Q: What does HSE06 trap levels in multiphonon rate equations with Poisson's equation give for isolated zirconium in 2-nm-thick HfO2 atop 1.4-nm-thick SiO2?
A: The log10 of the threshold drift in mV is -0.734.